L21 Co2MnGa by LDA => cell volume V (16 atoms) 173.1 Å³, volume per atom 10.82 Å³
Cu4 Pd1 Sb1 (No. 216) by SCAN => unit cell volume 326.5 Å³, number of formula units Z 4, volume per atom 13.60 Å³
Ac1 B2 N5 O2 P2 (No. 31) by r²SCAN => unit cell volume 240.5 Å³, number of formula units Z 2
Li1 Na1 O4 Te1 (No. 82) by r²SCAN => cell volume V 225.8 Å³, number of atoms in the cell 14
ScTiIrNi (F-43m) by r2SCAN+rVV10 => unit cell volume 240.1 Å³, number of atoms in the cell 16
Al1 Bi2 K2 Na1 (No. 72) by r2SCAN+rVV10 => volume of the conventional unit cell 806.6 Å³, number of formula units Z 4, volume per atom 33.61 Å³
Au1 Bi2 Cd7 Pd8 (No. 5) by MACE-MPA-0 (machine-learned potential) => unit-cell volume 677.7 Å³, number of atoms in the cell 36, volume per atom 18.82 Å³
ordered InP0.25As0.25Sb0.5 (No. 82) by WC => cell volume V 484.7 Å³, number of atoms in the cell 16
Mo2 Tc2 Ti3 (No. 63) by r²SCAN => conventional cell volume 424.5 Å³, number of formula units Z 4, volume per atom 15.16 Å³
Ca1 Ni3 (No. 166) by r²SCAN => unit cell volume (hexagonal axes, Z = 9) 510.1 Å³, volume per atom 14.17 Å³
SrAs2O6 (P-31m) by PET-OMAD-S (machine-learned potential) => unit cell volume (Z = 1) 114.4 Å³
Co3 Li7 O10 (No. 12) by r2SCAN+U => unit-cell volume 321.6 Å³, number of atoms in the cell 40
Fe1 Mo1 P1 (No. 62) by r²SCAN => unit cell volume (12 atoms) 143.3 Å³
Ag1 Hf1 Zr1 (No. 107) by r2SCAN+SOC => unit cell volume (Z = 2) 125.1 Å³
As1 Be1 Na1 (No. 216) by PBE => unit-cell volume (12 atoms) 200.9 Å³
Ca1 Ga1 N1 (No. 129) by r²SCAN => unit cell volume 95.24 Å³, number of atoms in the cell 6
selenium(IV) oxide (No. 135) by revTPSS => unit cell volume 369.6 Å³, number of atoms in the cell 24
germanium carbide (No. 160) by PET-MAD-S 1.6 (machine-learned potential) => cell volume V (hexagonal axes, Z = 21) 500.6 Å³
hexagonal close-packed tantalum metal by PBEsol => unit cell volume (2 atoms) 36.28 Å³
Ca1 Ge1 Se1 Te1 (No. 10) by WC => unit cell volume 211.3 Å³, number of formula units Z 2
magnesium ditelluride (No. 58) by PBE => unit cell volume (Z = 2) 185.9 Å³
tin carbide (No. 115) by PBEsol => unit cell volume (Z = 4) 135.4 Å³, volume per atom 16.93 Å³
Ca2 In1 (No. 194) by r²SCAN => unit cell volume (6 atoms) 190.2 Å³
Ga2 Sc1 (No. 191) by r²SCAN => cell volume V (3 atoms) 52.51 Å³, volume per atom 17.50 Å³